First-principles data

cubic cesium antimonide
functional: r2SCAN+rVV10
ρ: 4.61 g/cm³
cohesive energy Ec: 1.86 eV per atom
measured: density 4.4 g/cm³ (cubic)

Cu5 Ir8 Pt2 Zr5 (space group P4/m)
functional: r²SCAN
ρ: 14.82 g/cm³
cohesive energy Ec: 6.48 eV per atom
Fermi-level density of states: 0.39 per eV per atom